Computed values

Ga2InB3AsSb5 in Pmm2 / PBEsol / conventional cell volume: 273.6 Å³ / number of formula units Z: 1
Rh5NiAl6 in Immm / HSE06 / conventional cell volume (Z = 2): 309.9 Å³
PbMgSSe in Pmm2 / PBE / volume of the unit cell: 124.5 Å³ / number of atoms in the cell: 4
ThOS in P4/nmm / HSEsol / unit cell volume (6 atoms): 103.5 Å³ / volume per atom: 17.25 Å³
LiPd8Sb2 in Immm / r2SCAN / unit cell volume: 355.5 Å³ / number of formula units Z: 2
Ge2Sb2Se5 in P-3m1 / r2SCAN+D4 / volume of the conventional unit cell: 225.2 Å³ / number of formula units Z: 1
K2NbVF6 in I4/m / PBE / unit cell volume (Z = 2): 310.6 Å³ / volume per atom: 15.53 Å³
Ba3Ga4O9 in P-1 / r2SCAN / cell volume V: 536.0 Å³ / number of formula units Z: 2 / volume per atom: 16.75 Å³
K2Cu2GeSe4 in Ibam / r2SCAN+rVV10 / unit cell volume: 860.4 Å³ / number of atoms in the cell: 36 / volume per atom: 23.90 Å³
PtZn2Al in Pmmn / SG4 / unit cell volume: 112.8 Å³ / number of atoms in the cell: 8 / volume per atom: 14.09 Å³
Ni3Cd3AlAs in Pmm2 / PBEsol / unit cell volume (8 atoms): 122.5 Å³
Sr6ZnBi2 in P-62m / r2SCAN / unit cell volume: 349.4 Å³ / number of formula units Z: 1 / volume per atom: 38.82 Å³
NaCaNb3Te3O18 in P-3m1 / r2SCAN / unit-cell volume: 346.1 Å³ / number of formula units Z: 1 / volume per atom: 13.31 Å³
Na2H2OS in Pm / SevenNet-l3i5+D3(BJ) (machine-learned potential) (remark: doubtful: it relaxed to a cell whose proportions differ from the given one's by over 8%) / cell volume: 80.48 Å³ / number of atoms in the cell: 6
In4BP4Bi in Imm2 / r2SCAN / unit cell volume (Z = 2): 491.4 Å³ / volume per atom: 24.57 Å³
WReGa in P4/nmm / r2SCAN / volume of the conventional unit cell: 89.34 Å³ / number of formula units Z: 2